Formula; Space group; System; Method; Remark; Midgap formation energy [eV]
α-Mg3Bi2; P-3m1; Zn on Mg's site, site 2d at 1/3 2/3 0.37, in the growth that favours it most; r2SCAN+rVV10 with HSE06 band edges; -; 0.19
double perovskite Ba2ScSbO6; -; hydrogen interstitial (H_{i}), defect formation energy minimized over growth conditions; r2SCAN with HSE06 band edges; further charges may be stable; 1.45
LaCuHf2N4; Cmcm; N vacancy, site 4c at 0 0.44 0.25, in equilibrium with the phases into which the crystal would decompose; r2SCAN with HSE06 band edges; further charges may be stable; 1.05
Na2LuMoO4(PO4); No. 73; oxygen-site fluorine (F_{O}), Wyckoff position 16f (0.04, 0.13, 0.77), at the chemical potential limit most favorable to the defect; r2SCAN with HSE06 band edges; -; 0.27
ordered BaSe0.25S0.75; No. 65; sulfur vacancy (V_{S}), crystallographic site 4e at (0.25, 0.25, 0), synthesis conditions most favoring the defect; r2SCAN+rVV10 with HSE06 band edges; further charges may be stable; -1.31
aluminum vanadate (AlVO4); No. 12; oxygen-site nitrogen (N_{O}), Wyckoff position 4i (0.14, 0, 0.01), at the chemical potential limit that most favours the defect; r2SCAN with HSE06 band edges; further charges may be stable; 4.00
MgGa2SnAs4; No. 121; magnesium on the gallium site (Mg_{Ga}), defect formation energy minimized over growth conditions; r2SCAN+rVV10 with HSE06 band edges; -; 0.31
BeAs2; C2/c; P on As's site, site 8f at 0.17 0.06 0.93, in the growth that favours it most; r2SCAN with HSE06 band edges; -; 0.04